DFT results

Within r²SCAN and r²SCAN+rVV10, orthorhombic stannous oxide (Pca2_1) (remark: signs depend on the cell's orientation) is found to have an ionic contribution to the electro-optic coefficient r23 of -1.48 pm/V, an ionic contribution to the electro-optic coefficient r33 of -0.40 pm/V, an ionic contribution to the electro-optic coefficient r13 of -0.97 pm/V, an ionic contribution to the electro-optic coefficient r42 of -0.34 pm/V and an ionic contribution to the electro-optic coefficient r51 of -0.44 pm/V.
orthorhombic MgRhAl4 (Pmma) was studied in r2SCAN, where its computed band gap equals 0.00 eV.
CdZn3O4 (P3m1) was studied in r2SCAN, where its Cd c-axis RMS displacement at 298 K equals 0.122 Å, its rms displacement of Cd perpendicular to c at 298 K equals 0.117 Å, its Zn c-axis RMS displacement at 298 K equals 0.100 Å, its rms displacement of Zn perpendicular to c at 298 K equals 0.093 Å, its O c-axis RMS displacement at 298 K equals 0.102 Å and its rms displacement of O perpendicular to c at 298 K equals 0.098 Å.
Within r2SCAN, rhombohedral SrZr3N4 (R-3m) is found to have a mean atomic volume of 13.2 A^3/atom.